Simulation summary

Ca2BiScO6 (P21/c)
functional: DFT-r2SCAN
stiffness coefficient c44: 86.3 GPa
stiffness coefficient c55: 70.2 GPa
stiffness coefficient c66: 84.0 GPa
stiffness coefficient c15: -0.4 GPa
stiffness coefficient c25: 1.1 GPa
stiffness coefficient c35: 0.9 GPa

niobium copper germanide (NbCuGe2) (P4/nmm)
functional: DFT-r2SCAN
unsigned quadrupole coupling constant (QCC) of Cu: 11.3 MHz
highest NQR transition frequency for Cu: 5.63 MHz

orthorhombic Sr2Si (Pnma), Na substituting for Sr, site 4c at 0.15 0.25 0.58, in the growth that favours it most
functional: r2SCAN with HSE06 band edges
E_f(q = 0, EF = E_VBM): 0.98 eV
E_f(q = -1, EF = E_VBM): 1.00 eV

Na2PbI4 (Cmmm), -1.2% biaxial strain in the (001) plane
functional: DFT-r2SCAN
remark: without LO-TO splitting
highest phonon wavenumber at q = 0 (without LO–TO splitting): 155 1/cm

TiSi2-type RuAl2
functional: r2SCAN + spin-orbit coupling
remark: The undoped crystal's own electrons and holes change the coefficient by 10 μV/K or more up to 10¹⁸ per cm³ at 300 K, up to 10¹⁹ at 600 K and up to 10¹⁹ at 900 K, and the second set's often at heavier doping and lower temperature too. Those values hang on the gap, and on giving electrons and holes the same relaxation time. HSE06 gives these bands a gap of 0.58 eV
electrical conductivity per relaxation time σ/τ of the undoped material at room temperature: 0.10 ×10¹⁸ per Ω m s
electrical conductivity per relaxation time σ/τ of the undoped material at 600 K: 1.2 ×10¹⁸ per Ω m s
electrical conductivity per relaxation time σ/τ of the undoped material at 900 K: 3.5 ×10¹⁸ per Ω m s

CuTi2(PO4)3 (R-3c)
functional: DFT-r2SCAN
V/N: 12.3 Å³/atom

manganese palladium phosphide (MnPdP) (P4/nmm), (100) facet, 7.3 Å film
functional: DFT-HSE06
remark: doubtful: it includes the strain energy of another functional's geometry
surface formation energy: 0.41 J/m2

Li4GdSbO6 (C2)
functional: r2SCAN shifted to the HSE06 gap
absorption threshold for vertical transitions at α = 1 μm⁻¹: 5.12 eV
calculated blueshift of the absorption onset from the bandgap: 0.21 eV
absorption threshold for vertical transitions at α = 10 μm⁻¹: 5.93 eV
direct-transition absorption coefficient α(589 nm): 0.00 per μm
theoretical maximum power conversion efficiency of a 0.5 μm thick solar cell from direct absorption: 0.0 %

PrMo2Si2C (P4/mmm)
functional: DFT-r2SCAN
imaginary part of the interband dielectric function at 0.5 eV: 44
imaginary part of the interband dielectric function at 0.75 eV: 33
imaginary part of the interband dielectric function at 1 eV: 30
imaginary part of the interband dielectric function at 1.25 eV: 26
imaginary part of the interband dielectric function at 1.5 eV: 24
imaginary part of the interband dielectric function at 2 eV: 21

a-Si28Se72 (at.%)
functional: r2SCAN+rVV10
remark: a learned potential made the glass
density (d): 3.472 g/cc
Young's modulus: 12.759 GPa
mean coordination number: 2.563
average bond length: 2.300 angstrom
energy of formation ΔEf: -0.334 eV/atom

wurtzite AlN (P63mc), C on N's site next to Ti on Al's site
functional: DFT-HSE06
spin magnetic moment in the +1 charge state: 1 μB
spin magnetic moment in the 0 charge state: 0 μB
spin magnetic moment in the -1 charge state: 1 μB

ordered Ga0.625Al0.375P (R3m)
functional: r2SCAN+rVV10
electron effective mass m*: 0.39 m_0